We ran DFT-r2SCAN on Ti2Ni-type Mg₂Pd (remark: without LO-TO splitting) and found that its highest-frequency Γ mode without LO–TO splitting is 305 cm^-1.

When Ba₆Ca [R3̄m] is calculated with DFT-r2SCAN, the magnetization M is 0.00 μB/atom.

We ran r2SCAN+rVV10 with HSE06 band edges on Sn(100) on top of diamond-type C(111) and found that its electron injection barrier is 3.87 eV.

When ZrNi₄Zn₃ [Pmma] is calculated with DFT-r2SCAN, the ρλ along the worst axis is 42.1 ×10⁻¹⁶ Ω m².

When Ag₄Au₂In₃ [P1̄] is calculated with DFT-r2SCAN, the ωp is 7.01 eV, the RMS Fermi velocity is 11.7 ×10⁵ m/s, the λ × ρ0 is 12.2 ×10⁻¹⁶ Ω m², the lowest plasma frequency ωp is 6.28 eV, the ħω_p (max) is 7.66 eV and the resistivity scaling figure of merit ρλ for the best axis is 10.6 ×10⁻¹⁶ Ω m².

When a Rh₃Zn/amorphous ZrO₂ stack is calculated with DFT-r2SCAN (remark: a learned potential made the glass; this method failed a lab check: effective work function on HfO₂), the WF_eff is 4.514 eV.

When a C substitutional on N (C_N) in ZnGaON [Pca2₁] is calculated with r2SCAN with HSE06 band edges, the (+1/0) charge transition level above the VBM is 0.64 eV, the (+1/0) charge transition level below the CBM is 2.03 eV, the (0/-1) charge transition level above the VBM is 1.43 eV and the (0/-1) charge transition level below the CBM is 1.25 eV.

When Rb2InPuCl6 [P21/c] is calculated with r2SCAN+U, the calculated E_gap is 1.98 eV.